Simulation summary

With DFT-PBE, we obtain for orthorhombic BaCl2 a unit cell volume (Z = 4) of 364.2 Å³.

Calculations on Ca2TaCo4Si3 (P-4m2, #115) with DFT (r2SCAN) yield a unit cell volume (Z = 1) of 153.4 Å³.

Calculations on ZrInSn (Cmcm) with DFT (r2SCAN) yield a unit cell volume of 272.5 Å³ and a number of atoms in the cell of 12.

Calculations on BaAuZn2 (R-3m, #166) with DFT (r2SCAN) yield a unit cell volume (hexagonal axes, 12 atoms) of 300.6 Å³.

Calculations on WCrPt6 (Pmm2, #25) with DFT-PBEsol yield a unit cell volume of 117.8 Å³ and a number of formula units Z of 1.

With rigid-ion Morse (force field), we obtain for MgZnO2 (P-4m2) a unit cell volume of 47.53 Å³, a number of formula units Z of 1 and a volume per atom of 11.88 Å³.

Calculations on Ti2WRh (P4/mmm, #123) with DFT-PBEsol yield a unit cell volume (Z = 1) of 59.80 Å³.

With DFT (r2SCAN), we obtain for LiAgMn2TiSe6 (P312, #149) a unit cell volume of 227.5 Å³, a number of formula units Z of 1 and a volume per atom of 20.68 Å³.

With PET-OMat-S (machine-learned potential), we obtain for Sr2BaCa3N2Sb2 (Fmmm, #69) a unit cell volume (40 atoms) of 1073 Å³.

With DFT (r2SCAN), we obtain for Sr3Fe2SnO9 (P-3m1) a unit cell volume of 179.5 Å³ and a number of formula units Z of 1.

Calculations on BaPdH3 (P63/mmc, #194) with DFT (r2SCAN) yield a unit cell volume (Z = 2) of 144.3 Å³ and a volume per atom of 14.43 Å³.

Calculations on MgSn2O5 (Cmcm, #63) with rigid-ion Morse (force field) yield a unit cell volume of 415.6 Å³ and a number of formula units Z of 4.